Calculations on CsBiCuF₆ in P1 with r²SCAN yield a μ_Cu of 0.76 Bohr magnetons.

Calculations on BaZnSi in P6₃/mmc with HSE yield a formation energy from the elements of -0.42 eV per atom.

Calculations on an As interstitial (Asᵢ) in Ga₇AlAs₈ in F-43m with HSE yield a (+/0) level relative to the valence band maximum of 0.85 eV, a (+/0) level's depth below the conduction band minimum of 0.61 eV, a (0/−) level relative to the valence band maximum of 0.97 eV and a (0/−) level's depth below the conduction band minimum of 0.49 eV.

With r²SCAN, we obtain for CdZnGe2As4 in I-4 (at 300 K) a median mean free path of heat carriers of 230 nm, a median heat-carrier speed of 2.3 km/s and a τ_median of heat-conducting phonons of 96 ps.